DFT results

Within r2SCAN+rVV10, P63/mmc Tc(10-11) on Cmcm ZrSi(111), fit 2 is found to have an interfacial work of separation of 4.39 J/m², a minimum atom–atom distance between film and substrate of 2.42 Å and an interfacial contact potential of 0.626 eV.